| crystal | symmetry | theory | result |
|---|---|---|---|
| LiSr2CoN2 | P4_2/mnm | r2SCAN | elastic stiffness constant C11 108 GPa; elastic stiffness constant C12 62.1 GPa; elastic stiffness constant C13 40.5 GPa; elastic stiffness constant C33 126 GPa; elastic stiffness constant C44 30.1 GPa; elastic stiffness constant C66 51.1 GPa |
| La6C2NSe3 | C2/m | r2SCAN | elastic stiffness constant C46 12.6 GPa |
| Zr2TiNi2Pd2As4 | Pm | r2SCAN | elastic stiffness constant C44 72.3 GPa; elastic stiffness constant C55 56.3 GPa; elastic stiffness constant C66 72.1 GPa; elastic stiffness constant C15 7.2 GPa; elastic stiffness constant C25 -0.8 GPa; elastic stiffness constant C35 4.7 GPa |
| C8H10Br2Cl4N6O2Pd | P-1 | r2SCAN+rVV10 | elastic stiffness constant C45 0.3 GPa; elastic stiffness constant C46 -0.4 GPa; elastic stiffness constant C56 1.8 GPa |
| V2Pd6Pt | C2/m | r2SCAN | elastic stiffness constant C44 111 GPa; elastic stiffness constant C55 98.1 GPa; elastic stiffness constant C66 111 GPa; elastic stiffness constant C15 -4.0 GPa; elastic stiffness constant C25 7.5 GPa; elastic stiffness constant C35 0.5 GPa |
| SiSe2 | P2_1/c | r2SCAN+rVV10 | elastic stiffness constant C46 2.4 GPa |
| Ca2MgAu4Zn3 | P-4m2 | r2SCAN | elastic stiffness constant C11 74.2 GPa; elastic stiffness constant C12 63.3 GPa; elastic stiffness constant C13 74.5 GPa; elastic stiffness constant C33 108 GPa; elastic stiffness constant C44 18.4 GPa; elastic stiffness constant C66 19.5 GPa |
| MgNi2Sn4 | R-3m | r2SCAN | elastic stiffness constant C11 141 GPa; elastic stiffness constant C12 55.4 GPa; elastic stiffness constant C13 49.3 GPa; elastic stiffness constant C33 108 GPa; elastic stiffness constant C44 46.4 GPa; elastic stiffness constant C14 -7.0 GPa |
| K3GdF6 | P2_1/c | r2SCAN | elastic stiffness constant C11 51.5 GPa; elastic stiffness constant C12 30.1 GPa; elastic stiffness constant C13 20.6 GPa; elastic stiffness constant C22 62.4 GPa; elastic stiffness constant C23 20.7 GPa; elastic stiffness constant C33 48.0 GPa |
| Ti(SO3)2 | P2_1/c | r2SCAN+U | elastic stiffness constant C44 62.5 GPa; elastic stiffness constant C55 36.9 GPa; elastic stiffness constant C66 41.8 GPa; elastic stiffness constant C15 38.0 GPa; elastic stiffness constant C25 43.4 GPa; elastic stiffness constant C35 27.7 GPa |
| MgIr4 | I4/m | r2SCAN | elastic stiffness constant C11 428 GPa; elastic stiffness constant C12 174 GPa; elastic stiffness constant C13 192 GPa; elastic stiffness constant C33 435 GPa; elastic stiffness constant C44 188 GPa; elastic stiffness constant C66 177 GPa |
| Hf2VS4 | C2/m | r2SCAN | elastic stiffness constant C11 172 GPa; elastic stiffness constant C12 58.1 GPa; elastic stiffness constant C13 34.3 GPa; elastic stiffness constant C22 167 GPa; elastic stiffness constant C23 39.7 GPa; elastic stiffness constant C33 180 GPa |
| Nb6FeRu | I4/mmm | r2SCAN | elastic stiffness constant C11 276 GPa; elastic stiffness constant C12 169 GPa; elastic stiffness constant C13 134 GPa; elastic stiffness constant C33 296 GPa; elastic stiffness constant C44 57.4 GPa; elastic stiffness constant C66 68.1 GPa |
| Sr2FeTeO6 | P-1 | r2SCAN+U | elastic stiffness constant C45 1.8 GPa; elastic stiffness constant C46 -8.9 GPa; elastic stiffness constant C56 5.9 GPa |
| SrZnGe2 | Cmcm | r2SCAN | elastic stiffness constant C44 48.5 GPa; elastic stiffness constant C55 32.2 GPa; elastic stiffness constant C66 36.2 GPa |
| C10H10Cl6N2O2U | P-1 | r2SCAN+rVV10 | elastic stiffness constant C24 -4.5 GPa; elastic stiffness constant C25 -1.5 GPa; elastic stiffness constant C26 2.9 GPa; elastic stiffness constant C34 -1.4 GPa; elastic stiffness constant C35 1.2 GPa; elastic stiffness constant C36 1.5 GPa |
| Ba2TiOF6 | Cc | r2SCAN | elastic stiffness constant C44 32.8 GPa; elastic stiffness constant C55 30.8 GPa; elastic stiffness constant C66 31.2 GPa; elastic stiffness constant C15 -12.1 GPa; elastic stiffness constant C25 3.3 GPa; elastic stiffness constant C35 -7.7 GPa |
| Ba2SrPd | Immm | r2SCAN+rVV10 | elastic stiffness constant C44 8.6 GPa; elastic stiffness constant C55 5.9 GPa; elastic stiffness constant C66 9.9 GPa |
| Ba8AgAs5 | I-4 | r2SCAN+rVV10 | elastic stiffness constant C16 -2.4 GPa |
| Nb2BP | P6_3/mmc | r2SCAN | elastic stiffness constant C11 347 GPa; elastic stiffness constant C12 121 GPa; elastic stiffness constant C13 146 GPa; elastic stiffness constant C33 409 GPa; elastic stiffness constant C44 203 GPa |
| Pd8Au2Te | C2/m | r2SCAN | elastic stiffness constant C44 54.7 GPa; elastic stiffness constant C55 23.8 GPa; elastic stiffness constant C66 42.0 GPa; elastic stiffness constant C15 -21.6 GPa; elastic stiffness constant C25 -11.0 GPa; elastic stiffness constant C35 23.9 GPa |
| La3Ru2Zn9 | Immm | r2SCAN | elastic stiffness constant C44 16.9 GPa; elastic stiffness constant C55 40.8 GPa; elastic stiffness constant C66 49.5 GPa |
| 4Hb-TaSe2 | P6_3/mmc | r2SCAN+rVV10 | elastic stiffness constant C11 161 GPa; elastic stiffness constant C12 43.2 GPa; elastic stiffness constant C13 11.8 GPa; elastic stiffness constant C33 43.9 GPa; elastic stiffness constant C44 14.1 GPa |
| CuCo2S4 | Fd-3m | r2SCAN | elastic stiffness constant C11 195 GPa; elastic stiffness constant C12 88.0 GPa; elastic stiffness constant C44 43.3 GPa |
| KAgF3 | Pnma | r2SCAN | elastic stiffness constant C44 10.2 GPa; elastic stiffness constant C55 22.2 GPa; elastic stiffness constant C66 15.7 GPa |
| schafarzikite-type MgSb2O4 | - | r2SCAN | elastic stiffness constant C11 68.8 GPa; elastic stiffness constant C12 57.9 GPa; elastic stiffness constant C13 32.3 GPa; elastic stiffness constant C33 141 GPa; elastic stiffness constant C44 29.3 GPa; elastic stiffness constant C66 47.9 GPa |
| TaCo2Ni | P4/mmm | r2SCAN | elastic stiffness constant C11 398 GPa; elastic stiffness constant C12 169 GPa; elastic stiffness constant C13 191 GPa; elastic stiffness constant C33 361 GPa; elastic stiffness constant C44 178 GPa; elastic stiffness constant C66 167 GPa |
| Sr5In2 | Ibam | r2SCAN | elastic stiffness constant C11 39.8 GPa; elastic stiffness constant C12 12.6 GPa; elastic stiffness constant C13 15.5 GPa; elastic stiffness constant C22 35.9 GPa; elastic stiffness constant C23 11.3 GPa; elastic stiffness constant C33 37.6 GPa |
| V4Fe5Ga | P4/mmm | r2SCAN | elastic stiffness constant C11 207 GPa; elastic stiffness constant C12 52.3 GPa; elastic stiffness constant C13 66.5 GPa; elastic stiffness constant C33 249 GPa; elastic stiffness constant C44 98.3 GPa; elastic stiffness constant C66 110 GPa |
| Ba2ZnN2 | I4/mmm | r2SCAN | elastic stiffness constant C11 91.1 GPa; elastic stiffness constant C12 29.5 GPa; elastic stiffness constant C13 40.7 GPa; elastic stiffness constant C33 133 GPa; elastic stiffness constant C44 15.1 GPa; elastic stiffness constant C66 36.3 GPa |
| YCuZnP2 | P3m1 | r2SCAN | elastic stiffness constant C11 199 GPa; elastic stiffness constant C12 51.0 GPa; elastic stiffness constant C13 51.3 GPa; elastic stiffness constant C33 187 GPa; elastic stiffness constant C44 35.0 GPa; elastic stiffness constant C14 7.8 GPa |
| CaLaMnMoO6 | Pc | r2SCAN+U | elastic stiffness constant C46 0.5 GPa |